Calculated properties

| crystal | symmetry | method | remark | largest instantaneous d-shell moment m_inst [μ_B] |
|---|---|---|---|---|
| RhTaO4 | I41md, no. 109 | PBEsol+DMFT | doubtful: differences from other cells or methods may come from unequal k-meshes, smearings or other settings | 1.050 |